Calculated properties

crystal & space group & theory & unit cell volume (hexagonal axes) [Å³] & number of formula units Z \\
\hline
NaHgN₃O₆ & R3 & PBEsol & 486.6 & 3 \\